Simulation summary

Formula	Space group	Functional	Remark	Result
orthorhombic B1 Ba1 N2 Na1	Aem2	DFT-r2SCAN	-	unit cell volume (Z = 4) 346.2 Å³
hexagonal Cd2 Se1 Te1	P-6m2	DFT-PBE	-	unit cell volume 106.5 Å³; number of formula units Z 1
rock-salt ScSb	-	DFT-HSE06	-	unit cell volume 202.0 Å³; number of formula units Z 4
Rb2NaGdCl6	I4/m	r²SCAN+rVV10	-	unit cell volume 584.4 Å³; number of atoms in the cell 20; volume per atom 29.22 Å³
orthorhombic Au2 S3 Si1	Cmc2_1	r²SCAN+D3(BJ)	-	unit cell volume 536.5 Å³; number of atoms in the cell 24
orthorhombic Ag1 Mg1 N1	Pnma	RPBE	-	unit cell volume (12 atoms) 170.2 Å³
trigonal C4 Ta2 Ti3	P-3m1	DFT-r2SCAN	-	unit cell volume (Z = 1) 102.4 Å³
tetragonal Cr1 In1 Pt2	P4/mmm	DFT-r2SCAN	-	unit cell volume 65.04 Å³; number of formula units Z 1; volume per atom 16.26 Å³
orthorhombic ordered Sn0.5Ge0.25Si0.25	Fmm2	DFT-PBEsol	-	unit cell volume (16 atoms) 467.7 Å³
trigonal Ba1 O6 Pt1 Te1	P312	r²SCANh	-	unit cell volume 138.2 Å³; number of formula units Z 1
rhombohedral Al1 O3 Sc1	R3c	DFT-PBEsol	-	unit cell volume (hexagonal axes, Z = 6) 294.2 Å³
tetragonal O4 Ti3	I4/mmm	DFT-r2SCAN	-	unit cell volume 138.7 Å³; number of formula units Z 2; volume per atom 9.910 Å³
rhombohedral Ge6 In1 Se8	R-3	r²SCAN+rVV10	-	unit cell volume (hexagonal axes) 1135 Å³; number of formula units Z 3
monoclinic Hg1 Mg2 Te3	Cc	PET-OMAD-S (machine-learned potential)	-	unit cell volume 809.6 Å³; number of atoms in the cell 24
hexagonal Al1 Au1	P6/mmm	SCAN	-	unit cell volume (Z = 3) 111.3 Å³; volume per atom 18.56 Å³
cubic Ir1 Ti3	Fm-3m	r²SCAN+D3(BJ)-ATM	not the ground state	unit cell volume 248.4 Å³; number of atoms in the cell 16